Computed values

Mg2CoPt9 in P4/mmm, No. 123 / r2SCAN / calculated electronic band gap Eg with SOC included 0.00 eV
Ba2CaBiO6 in Fm-3m, No. 225 / r2SCAN / calculated electronic band gap Eg with SOC included 0.00 eV
La2Y3Au4 in P21/c, No. 14 / r2SCAN / calculated electronic band gap Eg with SOC included 0.00 eV
BaZr0.762Ti0.238O3 in Pm-3m, No. 221, randomly mixed alloy / HSE06 / calculated electronic band gap Eg with SOC included 4.25 eV / calculated direct gap Eg^dir 4.54 eV / calculated bowing parameter b of the energy gap 0.37 eV
TlAgMnBr5 in C2/c / r²SCAN+U+rVV10 / calculated electronic band gap Eg with SOC included 0.00 eV
BaRhSb in P21/c, No. 14 / r²SCAN+rVV10 / calculated electronic band gap Eg with SOC included 0.00 eV
Cu2PdTe2Se in C2/m, No. 12 / r2SCAN / calculated electronic band gap Eg with SOC included 0.00 eV
La2Au3Al4Sb in P-4m2, No. 115 / r2SCAN / calculated electronic band gap Eg with SOC included 0.00 eV
LaNiSbH2 in P63/mmc, No. 194 / HSE06 / calculated electronic band gap Eg with SOC included 0.00 eV
Cu2BeSiTe4 in I-42m, gap: HSE06, wavelength: 589, thickness: 500 / HSE06 (with r²SCAN's spin-orbit coupling added) / calculated electronic band gap Eg with SOC included 0.66 eV / calculated Eg^dir − Eg (with SOC) 0.23 eV
Cu2PtSe4 in Imma, No. 74 / HSE06 / calculated electronic band gap Eg with SOC included 0.00 eV
Sr2Pd3SnAs4 in P-4m2, No. 115 / r2SCAN / calculated electronic band gap Eg with SOC included 0.00 eV
SrSnGe in P63/mmc, No. 194 / HSE06 / calculated electronic band gap Eg with SOC included 0.00 eV
ScAu2Al4 in Pnma, No. 62 / r2SCAN / calculated electronic band gap Eg with SOC included 0.00 eV
Ta4BC2 in Cmcm, No. 63 / r2SCAN / calculated electronic band gap Eg with SOC included 0.00 eV
Pb4HfTi3O12 in I4mm, No. 107 / HSE06 / calculated electronic band gap Eg with SOC included 3.25 eV / crystal density 8.19 g/cc / energy above the lowest-energy combination of other phases 23 meV/atom
BaMo0.25W0.75O4 in I41/a, No. 88, randomly mixed alloy / HSE06 / calculated electronic band gap Eg with SOC included 5.72 eV
CsNaIn2Bi2 in P-3m1, No. 164 / HSE06 / calculated electronic band gap Eg with SOC included 0.00 eV
Rb2AgSn3S8 in R3m, No. 160 / r²SCAN+rVV10 / calculated electronic band gap Eg with SOC included 0.00 eV
Y2W4Zn3C3 in C2/c, No. 15 / r2SCAN / calculated electronic band gap Eg with SOC included 0.00 eV
MnAu5 in P4/mmm / r2SCAN / calculated electronic band gap Eg with SOC included 0.00 eV
Ga0.491Al0.509As in F-43m, No. 216, randomly mixed alloy / HSE06 / calculated electronic band gap Eg with SOC included 1.96 eV / calculated bowing parameter b of the energy gap 0.27 eV
PdPt10In6 in C2/m, No. 12 / r2SCAN / calculated electronic band gap Eg with SOC included 0.00 eV
Y2BiSb in R-3m / HSE06 / calculated electronic band gap Eg with SOC included 0.00 eV
Zr2SnN in R-3m, No. 166 / r2SCAN / calculated electronic band gap Eg with SOC included 0.00 eV
YNiSn4 in Cmmm, No. 65 / r2SCAN / calculated electronic band gap Eg with SOC included 0.00 eV
Sr4AuIn in C2/c, No. 15 / r2SCAN / calculated electronic band gap Eg with SOC included 0.00 eV
Zr2PdPt in Amm2, No. 38 / r2SCAN / calculated electronic band gap Eg with SOC included 0.00 eV
TiPd5Sb in P4/mmm, No. 123 / r2SCAN / calculated electronic band gap Eg with SOC included 0.00 eV
BaPtIn4 in Cmcm / r2SCAN / calculated electronic band gap Eg with SOC included 0.00 eV
Rh3PtGa2 in P2/m, No. 10 / r2SCAN / calculated electronic band gap Eg with SOC included 0.00 eV
Ta5Ru6Zn in Cmmm / r2SCAN / calculated electronic band gap Eg with SOC included 0.00 eV